Q: What does r²SCAN give for Sc<sub>5</sub>Tc<sub>3</sub>B<sub>4</sub> in Pmmm?
A: The volume of the conventional unit cell is 164.2 Å³ and the number of atoms in the cell is 12.

Task: estimate the r2SCAN+rVV10 result for LaSe<sub>2</sub>F in Pm.
Answer: conventional cell volume 200.6 Å³ and number of formula units Z 2

Q: What does PBEsol give for Zr2TaNbGe2 in Immm?
A: The volume of the conventional unit cell is 218.0 Å³ and the number of formula units Z is 2.

Q: What does PBEsol give for TiMo<sub>2</sub>Pt in Ama2?
A: The volume of the unit cell is 244.0 Å³, the number of formula units Z is 4 and the volume per atom is 15.25 Å³.

Q: What does r²SCAN give for Cs<sub>4</sub>RbAu<sub>5</sub> in I4/m?
A: The unit-cell volume is 937.2 Å³, the number of formula units Z is 2 and the volume per atom is 46.86 Å³.

Q: What does HSE06 give for Nb<sub>7</sub>Pt in P4/mmm?
A: The unit cell volume is 139.1 Å³ and the number of formula units Z is 1.

Q: What does MS1 give for InGa2BAs2P2 in Cm?
A: The unit cell volume (Z = 2) is 328.2 Å³.

Task: estimate the GFN1-xTB (tight binding) result for Sn<sub>7</sub>Si in P-43m.
Answer: unit cell volume 259.8 Å³, number of atoms in the cell 8 and volume per atom 32.48 Å³

Task: estimate the r²SCAN result for Fe3Ni4Al in I4/mmm.
Answer: unit cell volume (Z = 2) 182.2 Å³

Q: What does PBEsol give for chalcopyrite cadmium germanium arsenide in I-42d?
A: The conventional cell volume (Z = 4) is 399.5 Å³ and the volume per atom is 24.97 Å³.

Task: estimate the PBE+D3 result for PbZn<sub>3</sub>Se<sub>2</sub>Te<sub>2</sub> in Cm.
Answer: cell volume V (16 atoms) 466.2 Å³

Task: estimate the r²SCAN result for ZnPtO2 in Pmmm.
Answer: unit cell volume 49.88 Å³, number of atoms in the cell 4 and volume per atom 12.47 Å³

Task: estimate the rigid-ion Morse (force field) result for Sr<sub>3</sub>CaSiGeO<sub>8</sub> in C2.
Answer: unit-cell volume 433.2 Å³ and number of atoms in the cell 28

Q: What does r²SCAN give for PdAlPb in F-43m?
A: The cell volume is 254.2 Å³ and the number of atoms in the cell is 12.

Task: estimate the r²SCAN result for Hg<sub>2</sub>SnCl<sub>6</sub> in R3m.
Answer: unit cell volume (hexagonal axes, 27 atoms) 832.1 Å³

Q: What does SevenNet-l3i5 (machine-learned potential) give for yttrium antimonide in Immm?
A: The unit cell volume (Z = 2) is 120.0 Å³ and the volume per atom is 29.99 Å³.